Mo2Mn3Fe (space group P63/mmc) by r2SCAN → Mo-site V$_{zz}$ -3.23 ×10²¹ V/m², η$_{Q}$(Mo) 0.15, magnitude of C$_{Q}$(Mo) 1.72 MHz, highest pure quadrupole resonance frequency of molybdenum 0.512 MHz, Mn-site V$_{zz}$ -2.14 ×10²¹ V/m², η$_{Q}$(Mn) 0.08
SrMoF6 (space group R-3) by HSE06 → lowest q = 0 optical phonon frequency ν$_{opt}$ (minus sign if imaginary) 23.85 cm^-1
AgAuSn$_{6}$ (space group R$\bar{3}$, No. 148) by r2SCAN → cell volume per atom 25.5 A^3/atom
Nb$_{5}$WMn$_{4}$ (space group P4/mmm, No. 123) by PBEsol → cell volume per atom 14.4 A^3/atom